HSE06 + SOC run on gasparite-(La) (LaAsO4), holes finished: Seebeck coefficient at 600 K (doping 1e+18 per cm³) = 771 μV/K, Seebeck coefficient at 600 K (doping 1e+19 per cm³) = 572 μV/K, Seebeck coefficient at 600 K (doping 1e+20 per cm³) = 376 μV/K, Seebeck coefficient at 600 K (doping 1e+21 per cm³) = 191 μV/K
HSE06 run on LiMnFeO4 in Imma finished: computed least direct gap = 3.14 eV
r2SCAN run on Pd2AgGa in P4/mmm finished: elastic constant (C11) = 198 GPa, elastic constant (C12) = 109 GPa, elastic constant (C13) = 129 GPa, elastic constant (C33) = 174 GPa, elastic constant (C44) = 67.7 GPa, elastic constant (C66) = 44.4 GPa
HSE06 run on SiO2 glass, Cr_Si, average over sites (remark: this method failed its lab check; a learned potential made the glass; HSE06 spreads holes too much in silica) finished: transition level above valence band (+1/0) = 1.47 eV, transition level below conduction band (+1/0) = 6.03 eV, transition level above valence band (0/-1) = 4.34 eV, transition level below conduction band (0/-1) = 3.15 eV, transition level above valence band (-1/-2) = 7.08 eV, transition level below conduction band (-1/-2) = 0.41 eV
r2SCAN with HSE06 band edges run on Ca3SbBO3 in P6_3/mmc, Te_Sb, growth conditions giving the lowest defect formation energy finished: formation energy with Fermi level at valence band top (charge +1) = -1.10 eV, formation energy with Fermi level at valence band top (charge 0) = 1.52 eV, formation energy with Fermi level at valence band top (charge -1) = 4.46 eV
EV93 run on CaAsPN4 in Cc finished: computed smallest direct gap = 3.616 eV
HSE06 run on Cs2LiAgCl4 in P4mm finished: computed least direct gap = 4.94 eV, computed band gap with spin-orbit coupling = 4.14 eV
r2SCAN run on Hf6Zr2Fe in P-62m finished: net moment = 0.00 μB per atom
r2SCAN+U run on Ni2FeTaO6 in R3, at a temperature of 300 K finished: lattice thermal conductivity within one 100 nm grain (a) = 4.7 W/(m K), lattice thermal conductivity within one 100 nm grain (b) = 4.7 W/(m K), lattice thermal conductivity within one 100 nm grain (c) = 4.6 W/(m K)
r2SCAN+rVV10 run on C10H13O11Pr in P-1 finished: hole mass (at 3° from [10−1]) = 5.6 m_e
r2SCAN+U run on Ce2I3Cl3 in P-6 finished: energy above hull = 29 meV/atom, density = 4.95 g/cm³
HSE06+D3 run on RhGaBr6 in C2 finished: computed band gap = 3.04 eV
r2SCAN+rVV10 run on C22H22CoN4O6 in P-1 finished: mean electron mass = 7.90 electron masses
HSE06 run on CaIn2PbI5Br in P1 finished: computed band gap = 3.25 eV
r2SCAN+rVV10 shifted to the HSE06 gap run on C10H18O2 in P2_1 finished: refractive index at long wavelengths = 1.59, electronic permittivity = 2.53, refractive index at 589 nm = 1.60, birefringence at long wavelengths = 0.047, birefringence at 589 nm = 0.049, Abbe number = 66
r2SCAN+U run on V2O3 in P1 finished: bulk over shear modulus = 2.27, longitudinal sound speed = 7.37 km/s, transverse sound speed = 3.89 km/s, mean sound speed = 4.35 km/s, Debye temperature = 593 K, minimum lattice thermal conductivity = 1.8 W/(m K) [experimental value: V2O3 (phase not stated): Debye temperature = 643 K (150 to 273 K, from elastic constants); V2O3 (α-Al2O3 type (trigonal), R-3c): longitudinal speed of sound = 7.517 km/s (single crystal, 273 K, Hill average, ultrasonic pulse), transverse speed of sound = 4.058 km/s (single crystal, 273 K, Hill average, ultrasonic pulse)]